DFT results

Na₃POS₃ in Cmc2₁, #36
functional: r²SCAN
conventional cell volume (32 atoms): 648.0 Å³
volume per atom: 20.25 Å³

Cu₃Pt₄ in P6₃/mmc, #194
functional: r²SCAN
unit cell volume: 194.2 Å³
number of atoms in the cell: 14

CaNiCN in P4/nmm
functional: MACE-MPA-0 (machine-learned potential)
volume of the conventional unit cell: 91.65 Å³
number of formula units Z: 2

Dy4GaSbS9 in Aea2
functional: PBEsol
conventional cell volume (120 atoms): 2524 Å³

WTiZr₂Hf₂N₆ in C2, #5
functional: SevenNet-0 (machine-learned potential)
cell volume: 270.5 Å³
number of atoms in the cell: 24

TaTiGe₂Si₂ in F222, #22
functional: r²SCAN
cell volume V: 361.8 Å³
number of formula units Z: 4

PtBaSeO₆ in P312, #149
functional: PET-OMat-S (machine-learned potential)
cell volume V: 134.8 Å³
number of formula units Z: 1

InWTiC in P6̄m2, #187
functional: vdW-DF3-opt2
unit cell volume: 116.2 Å³
number of atoms in the cell: 8